First-principles data

We ran r2SCAN on La₂Cu₄Ga₃Sn (#115) and found that its electron occupation of the 4s subshell per gallium atom is 1.3, its occupied Ga 4s band center relative to the Fermi level is -6.28 eV, its electron occupation of the 4p subshell per gallium atom is 2.5, its occupied Ga 4p band center relative to the Fermi level is -2.37 eV, its electron occupation of the 5s subshell per tin atom is 1.3 and its occupied Sn 5s band center relative to the Fermi level is -7.64 eV.
We ran r2SCAN+rVV10 on KEuBr3 (Cmcm) and found that its c-axis hole effective mass is 19 mₑ and its m*_h,a is 21 mₑ.
We ran r2SCAN on MgIn (#51) and found that its In 5s PDOS at E_F (states/eV/In atom) is 0.11 and its In 5p PDOS at E_F (states/eV/In atom) is 0.37.
When Sc₇CBr₁₂ (#146) is calculated with r2SCAN+rVV10, the V_zz(C) is -0.043 ×10²¹ V/m² and the η of the EFG at C is 0.14.
When PdBr₂ (palladium dibromide) (#15) is calculated with HSE06, the computed energy gap is 1.85 eV.
When Zr₂Ir₅AlB₂ (#127) is calculated with r2SCAN, the mean ε2 over 800–2500 nm (interband only, no Drude term) is 18.
We ran r2SCAN+U on MgCoF₅ (#14) and found that its energy above the ground-state hull is 48 meV/atom and its crystal density is 3.58 g/cm³.
We ran HSE06 on SrBiFeNbO₆ (#146) and found that its total magnetic moment per atom is 0.40 Bohr magnetons per atom.
When Zr4Ga3 (P6/mmm) is calculated with r2SCAN, the single-crystal elastic constant C11 is 238 GPa, the single-crystal elastic constant C12 is 46.5 GPa, the single-crystal elastic constant C13 is 59.7 GPa, the single-crystal elastic constant C33 is 235 GPa and the single-crystal elastic constant C44 is 83.4 GPa.
We ran HSE06 on Hf4Sb2AsP (P-3m1) and found that its formation energy per atom is -1.03 eV per atom.
When the (100) surface plane of ordered W₀.₂₅Mo₀.₇₅ (#12) (top layer WMo₃, then WMo₃) is calculated with r2SCAN, the E_surf is 3.15 J m⁻².
When nickel on the lithium site (Ni(Li)) in RbLiMoO₄ (lithium rubidium molybdate) (#9) is calculated with r2SCAN with HSE06 band edges, the number of unpaired spins in charge state +2 is 3, the number of unpaired spins in charge state +1 is 2, the number of unpaired spins in charge state 0 is 1 and the number of unpaired spins in charge state -1 is 0.00.
We ran r2SCAN+rVV10 on C₁₅H₁₅BrO₃ (#4) and found that its hole effective mass along [010] is 12 mₑ.
We ran r2SCAN shifted to the HSE06 gap on ZrH₂S (#160) and found that its ordinary index n_o at 589 nm (E ⊥ c) is 2.85 and its n_c(589 nm) is 3.52.
When a silver-site vacancy (V(Ag)) in AgGa₂AsSe₂ (#119) is calculated with the study of a defect in DD-RSH-CAM (with r2SCAN+rVV10's lattice and size correction), the defect acceptor level above the VBM (DD-RSH-CAM) is 0.03 eV and the depth of the deepest CTL from the closest band edge (DD-RSH-CAM functional) is 0.03 eV.
We ran r2SCAN on the (101) surface plane of scheelite-type calcium molybdenum oxide (top layer O, then O, Mo and O) and found that its perpendicular relaxation of the outermost oxygen atoms away from the slab's central plane is -0.09 angstrom.